K₄Zn₂OS₃ [Cm] by derived from HSE06, and from the study of self-trapping (r2SCAN, with the carrier's self-interaction removed), with any spin-orbit correction => computed energy gap, corrected for any spin-orbit coupling, minus the depth of the self-trapped hole (STH) state measured from the VBM 2.04 eV
HgC2NH8Br3 [P21/m] by derived from HSE06, and from the study of self-trapping (r2SCAN+rVV10, with the carrier's self-interaction removed), with any spin-orbit correction => computed energy gap, corrected for any spin-orbit coupling, minus the depth of the self-trapped hole (STH) state measured from the VBM 1.26 eV
K₄Zn₃H₂F₈ [I4/mmm] by derived from HSE06, and from the study of self-trapping (r2SCAN, with the carrier's self-interaction removed), with any spin-orbit correction => computed energy gap, corrected for any spin-orbit coupling, minus the depth of the self-trapped hole (STH) state measured from the VBM 3.01 eV
Si₃TeO₉ [P6₃/m] by derived from HSE06, and from the study of self-trapping (r2SCAN, with the carrier's self-interaction removed), with any spin-orbit correction => computed energy gap, corrected for any spin-orbit coupling, minus the depth of the self-trapped hole (STH) state measured from the VBM 3.25 eV